{"compound": "HfBr₄ (hafnium(IV) bromide)", "space_group": "P2/c", "method": "r2SCAN+D3(BJ)", "formation energy [eV/atom]": -1.8, "expt.": "HfBr4 (Pa-3): formation enthalpy = -767.3 kJ/mol (298.15 K)"}
{"compound": "Ti3O", "space_group": "Cmmm", "method": "WC", "remark": "doubtful: it includes the strain energy of another functional's geometry", "formation energy [eV/atom]": -1.5}
{"compound": "Au1 Ge2 Sc2", "space_group": "P4/mbm", "method": "r²SCAN", "formation energy [eV/atom]": -0.8}
{"compound": "Be1 K1 Sb1", "space_group": "P6̄m2", "method": "GGA-PBEsol", "formation energy [eV/atom]": -0.2}
{"compound": "B1 Cu2 H2 Li1 O10 P2", "space_group": "P2₁2₁2₁", "method": "r²SCAN", "formation energy [eV/atom]": -1.9}
{"compound": "Co1 Gd1 Ge3", "space_group": "Cmmm", "method": "HSE", "formation energy [eV/atom]": -0.4}
{"compound": "Ca2 Cr1 O6 Ta1", "space_group": "P2₁/m", "method": "r2SCAN+U", "formation energy [eV/atom]": -3.2}
{"compound": "Cu1 Y2 Zn2", "space_group": "C2/m", "method": "r²SCAN", "formation energy [eV/atom]": -0.3}